zinc hexathiohypodiphosphate (Zn₂P₂S₆) (C2/m, no. 12) / r²SCAN+rVV10 / isochoric heat capacity CV at T = 50 K 54 J/(mol K) / isochoric heat capacity CV at T = 100 K 120 J/(mol K) / isochoric heat capacity CV at T = 200 K 186 J/(mol K) / isochoric heat capacity CV at T = 298 K 214 J/(mol K) / isochoric heat capacity CV at T = 600 K 239 J/(mol K) / isochoric heat capacity CV at T = 1000 K 245 J/(mol K)
RhIn₂ (Fm3̄m, no. 225) / PBEsol+DMFT / electronic heat capacity coefficient 3.771 mJ/(mol K²)
W₃MoRh₂ (Fmm2, no. 42) / PBEsol+DMFT / electronic heat capacity coefficient 15.594 mJ/(mol K²)
Y₄NSe₂S (P2/m, no. 10) / DFT (r2SCAN) / distance to the convex hull 46 meV/atom / cohesion energy 5.68 eV/atom / density of states at the Fermi energy 0.35 per eV per atom / Sommerfeld constant without mass enhancement 6.56 mJ/(mol K²) / ρ_calc 5.57 g/cm3
Zr₂₀Ge₁₃ (P2/m, no. 10) / DFT (r2SCAN) / distance to the convex hull 12 meV/atom / cohesion energy 5.85 eV/atom / density of states at the Fermi energy 0.46 per eV per atom / Sommerfeld constant without mass enhancement 35.6 mJ/(mol K²) / ρ_calc 7.07 g/cm3
Zn₄BeS₅ (I4̄m2, no. 119) / DFT (r2SCAN) / average atomic volume at 300 K 18.66 Å3/atom / ρ(300 K) 3.83 g/cm3 / bulk modulus without zero-point or thermal effects 82 GPa / bulk modulus (0 K) 80 GPa / bulk modulus (300 K) 79 GPa / isobaric heat capacity at 300 K 220 J/(mol K)
Ni₇Ge (P6̄m2, no. 187) / DFT (r2SCAN) / distance to the convex hull 53 meV/atom / cohesion energy 4.63 eV/atom / density of states at the Fermi energy 1.32 per eV per atom / Sommerfeld constant without mass enhancement 24.80 mJ/(mol K²) / ρ_calc 9.28 g/cm3
Y3Pt4Ge13 (Cc) / DFT (r2SCAN) / distance to the convex hull 93 meV/atom / cohesion energy 4.80 eV/atom / density of states at the Fermi energy 0.24 per eV per atom / Sommerfeld constant without mass enhancement 11.4 mJ/(mol K²) / ρ_calc 8.92 g/cm3 / spin-orbit-corrected formation energy per atom -0.513 eV/atom
Zr₂O (P3̄1m, no. 162) / DFT (r2SCAN) / distance to the convex hull 0.0 meV/atom / cohesion energy 6.73 eV/atom / density of states at the Fermi energy 0.33 per eV per atom / Sommerfeld constant without mass enhancement 2.37 mJ/(mol K²) / ρ_calc 6.91 g/cm3
La2BiCuS5 (Pnma) / DFT (r2SCAN) / phonon entropy at 50 K 42.3 J/(mol K) / phonon entropy at 100 K 117.0 J/(mol K) / phonon entropy at 200 K 237.6 J/(mol K) / phonon entropy at 298 K 318.6 J/(mol K) / phonon entropy at 600 K 470.7 J/(mol K) / phonon entropy at 1000 K 584.1 J/(mol K)
GdY₃Ag₄ (P4/mmm, no. 123) / DFT (r2SCAN) / distance to the convex hull 1 meV/atom / cohesion energy 3.79 eV/atom / density of states at the Fermi energy 0.56 per eV per atom / Sommerfeld constant without mass enhancement 10.56 mJ/(mol K²) / ρ_calc 7.40 g/cm3
FeAlPb (I4mm, no. 107) / PBEsol+DMFT / electronic heat capacity coefficient 51.60 mJ/(mol K²)
hexagonal trinickel nitride (Ni3N), biaxially strained by -1.2% in the (101̄0) plane / PBEsol+DMFT / electronic heat capacity coefficient 7.692 mJ/(mol K²)
magnesium aluminium oxide (MgAl₂O₄) (I4̄2m, no. 121) / r²SCAN, harmonic, at constant volume / Cv (r2SCAN, harmonic, T = 298 K) 113.4 J/(mol K); vs observed: MgAl2O4 (spinel, Fd-3m): heat capacity 113 J/(mol K)
RuFeIr4 (Pmmm) / PBEsol+DMFT / electronic heat capacity coefficient 25.326 mJ/(mol K²)
Na₃WO₄Cl (P4/nmm, no. 129) / DFT (r2SCAN) / phonon entropy at 50 K 23.4 J/(mol K) / phonon entropy at 100 K 76.5 J/(mol K) / phonon entropy at 200 K 171.9 J/(mol K) / phonon entropy at 298 K 241.2 J/(mol K) / phonon entropy at 600 K 380.7 J/(mol K) / phonon entropy at 1000 K 490.5 J/(mol K)
samsonite (Ag₄MnSb₂S₆) / DFT (r2SCAN) / phonon entropy at 50 K 101 J/(mol K) / phonon entropy at 100 K 221 J/(mol K) / phonon entropy at 200 K 396 J/(mol K) / phonon entropy at 298 K 515 J/(mol K) / phonon entropy at 600 K 733 J/(mol K) / phonon entropy at 1000 K 898 J/(mol K)
Hf₃Zr (Imm2, no. 44) / DFT (r2SCAN) / distance to the convex hull 18 meV/atom / cohesion energy 6.19 eV/atom / density of states at the Fermi energy 0.65 per eV per atom / Sommerfeld constant without mass enhancement 6.12 mJ/(mol K²) / ρ_calc 11.49 g/cm3 / spin-orbit-corrected formation energy per atom 0.005 eV/atom
Na₄Pd₂O (P4/nmm, no. 129) / r²SCAN, harmonic, at constant volume / Cv (r2SCAN, harmonic, T = 298 K) 163.1 J/(mol K)
ZrIr (Pnma, no. 62) / DFT (r2SCAN) / distance to the convex hull 19 meV/atom / cohesion energy 7.36 eV/atom / density of states at the Fermi energy 0.51 per eV per atom / Sommerfeld constant without mass enhancement 2.38 mJ/(mol K²) / ρ_calc 12.82 g/cm3 / spin-orbit-corrected formation energy per atom -0.941 eV/atom
Ti₅MoCu₄ (P4/mmm, no. 123) / PBEsol+DMFT / electronic heat capacity coefficient 67.62 mJ/(mol K²)
NiRu₃Co₂ (Amm2, no. 38), biaxially strained by +3% in the (100) plane / PBEsol+DMFT / electronic heat capacity coefficient 38.610 mJ/(mol K²)
HfNb₂ (Fd3̄m, no. 227) / DFT (r2SCAN) / distance to the convex hull 55 meV/atom / cohesion energy 6.35 eV/atom / density of states at the Fermi energy 1.93 per eV per atom / Sommerfeld constant without mass enhancement 13.68 mJ/(mol K²) / ρ_calc 10.19 g/cm3 / spin-orbit-corrected formation energy per atom 0.053 eV/atom
LiGa(SeO₃)₂ (I4̄2d, no. 122) / DFT (r2SCAN) / phonon entropy at 50 K 14 J/(mol K) / phonon entropy at 100 K 51 J/(mol K) / phonon entropy at 200 K 127 J/(mol K) / phonon entropy at 298 K 193 J/(mol K) / phonon entropy at 600 K 339 J/(mol K) / phonon entropy at 1000 K 459 J/(mol K)
Ca₂NI (P6₃/mmc, no. 194) / DFT (r2SCAN) / isochoric heat capacity CV at T = 50 K 25.2 J/(mol K) / isochoric heat capacity CV at T = 100 K 55.6 J/(mol K) / isochoric heat capacity CV at T = 200 K 82.0 J/(mol K) / isochoric heat capacity CV at T = 298 K 90.8 J/(mol K) / isochoric heat capacity CV at T = 600 K 97.2 J/(mol K) / isochoric heat capacity CV at T = 1000 K 98.8 J/(mol K)
Sc₃Ni₂Zn (P4/mmm, no. 123), biaxially strained by +2.4% in the (100) plane / PBEsol+DMFT / electronic heat capacity coefficient 10.602 mJ/(mol K²)
ScGa2N3 (Imm2) / PET-MAD, harmonic, on a structure that the potential relaxed and DFT didn't / edge ratio ν_high/ν_low of the lowest-lying vibrational band gap predicted by an ML potential (1 for a gapless spectrum) 1 / MLIP zero-point energy E_ZPE 74.3 meV/atom / vibrational entropy at 298 K from a machine-learning potential 97.8 J/(mol K)
NaSr₂OsO₆ (P1̄, no. 2) / DFT (r2SCAN) / distance to the convex hull 9 meV/atom / cohesion energy 5.15 eV/atom / density of states at the Fermi energy 0.37 per eV per atom / Sommerfeld constant without mass enhancement 8.8 mJ/(mol K²) / ρ_calc 6.06 g/cm3 / spin-orbit-corrected formation energy per atom -2.174 eV/atom
MgPtCu2 (I-4m2) / DFT (r2SCAN) / distance to the convex hull 89 meV/atom / cohesion energy 4.16 eV/atom / density of states at the Fermi energy 0.25 per eV per atom / Sommerfeld constant without mass enhancement 2.32 mJ/(mol K²) / ρ_calc 10.53 g/cm3 / spin-orbit-corrected formation energy per atom -0.350 eV/atom
VSn₂ (Fddd, no. 70) / PBEsol+DMFT / electronic heat capacity coefficient 7.446 mJ/(mol K²)
LaMnCuC (P4/nmm, no. 129) / DFT (r2SCAN) / distance to the convex hull 148 meV/atom / cohesion energy 4.77 eV/atom / density of states at the Fermi energy 0.31 per eV per atom / Sommerfeld constant without mass enhancement 2.92 mJ/(mol K²) / ρ_calc 7.11 g/cm3
double perovskite Ba₂YIrO₆ / DFT (r2SCAN) / phonon entropy at 50 K 23 J/(mol K) / phonon entropy at 100 K 76 J/(mol K) / phonon entropy at 200 K 175 J/(mol K) / phonon entropy at 298 K 251 J/(mol K) / phonon entropy at 600 K 408 J/(mol K) / phonon entropy at 1000 K 532 J/(mol K)